With r²SCAN, we obtain for tetragonal Cu₂MnGaS₄ (space group I-42m) an elastic constant (C11) of 97.6 GPa, an elastic constant (C12) of 72.9 GPa, an elastic constant (C13) of 65.7 GPa, an elastic constant (C33) of 96.8 GPa, an elastic constant (C44) of 34.0 GPa and an elastic constant (C66) of 35.9 GPa.